First-principles data

Task: estimate the r2SCANh result for Ba3GeO5 (I4/mcm, no. 140).
Answer: total spin moment 0.00 μB per formula unit

Q: What does r²SCAN give for CsHgScTe3 (Cmcm, no. 63)?
A: The total spin moment is 0.00 μB per formula unit.